Simulation summary

According to OFR2, MnPd2Cu5 (Pbam) has a unit cell volume of 200.0 Å³ and a number of formula units Z of 2.
According to DFT (r2SCAN), NaIrS2 (#164) has a unit cell volume (Z = 1) of 71.79 Å³.
According to r2SCAN0, TlAgSe2 (#162) (remark: it relaxed far from the starting structure) has a unit cell volume (Z = 6) of 796.3 Å³.
At the DFT (PBE) level, rock-salt sodium fluoride shows a unit cell volume of 104.2 Å³ and a number of formula units Z of 4.
According to DFT (r2SCAN), Sc4Co2Ir (#166) has a unit cell volume (hexagonal axes, Z = 3) of 371.7 Å³.
According to DFT (PBEsol), ZrHfO4 (#88) has a unit cell volume of 263.8 Å³ and a number of atoms in the cell of 24.
At the DFT (r2SCAN) level, ThMnAl (#38) shows a unit cell volume (24 atoms) of 503.0 Å³.
According to vdW-DF3-opt1, SrLa2Hg3 (#123) has a unit cell volume (Z = 1) of 174.6 Å³.